Simulation summary

According to PET-OMat-S (machine-learned potential), Ti<sub>5</sub>W [Amm2] has a unit-cell volume of 203.6 Å³, a number of formula units Z of 2 and a volume per atom of 16.97 Å³.
At the DFT (r2SCAN) level, Na<sub>2</sub>Cd<sub>2</sub>PSb [R3m] shows a unit cell volume (hexagonal axes) of 444.5 Å³ and a number of formula units Z of 3.
According to HSE12, Ru<sub>3</sub>Zn [P-6m2] has a unit cell volume (4 atoms) of 53.38 Å³ and a volume per atom of 13.34 Å³.
According to DFT (r2SCAN), InTaS<sub>2</sub> [P-6m2] has a unit cell volume (Z = 1) of 83.68 Å³.
At the WC level, SiSn [P63mc] shows a cell volume of 109.5 Å³ and a number of formula units Z of 2.
At the DFT (PBEsol) level, chalcopyrite cadmium tin diarsenide shows a unit cell volume of 448.7 Å³ and a number of formula units Z of 4.
According to DFT (PBEsol), SrMnWO<sub>6</sub> [P312] has a conventional cell volume of 118.2 Å³ and a number of formula units Z of 1.
According to DFT (r2SCAN), CuAl2-type Ta<sub>2</sub>Ni has a volume of the conventional unit cell (12 atoms) of 185.4 Å³.
At the DFT (r2SCAN) level, ZrSeS<sub>2</sub> [Pnma] shows a cell volume V (Z = 4) of 360.3 Å³.
At the PET-OMat-S (machine-learned potential) level, AgCu<sub>2</sub>GaSe<sub>4</sub> [I-42m] shows a unit cell volume of 368.2 Å³ and a number of formula units Z of 2.
At the DFT (r2SCAN) level, Sr<sub>3</sub>Ga<sub>4</sub>Al<sub>2</sub> [P-6m2] shows a unit cell volume of 476.8 Å³, a number of atoms in the cell of 18 and a volume per atom of 26.49 Å³.
At the r2SCAN+rVV10 level, stannous oxide [Pnma] shows a volume of the unit cell (Z = 4) of 154.4 Å³.
According to DFT (r2SCAN), B2 ScMg [Pm-3m] has a cell volume of 46.48 Å³, a number of formula units Z of 1 and a volume per atom of 23.24 Å³.
According to DFT (r2SCAN), CuAl [R-3m] has a volume of the unit cell (hexagonal axes, 6 atoms) of 79.91 Å³.
According to rigid-ion Morse (force field), BaCaTi<sub>2</sub>O<sub>6</sub> [Amm2] (remark: doubtful) has a cell volume of 242.2 Å³ and a number of formula units Z of 2.
According to r2SCAN+rVV10, CaSnN2 [Fdd2, No. 43] has a cell volume V of 466.2 Å³ and a number of atoms in the cell of 32.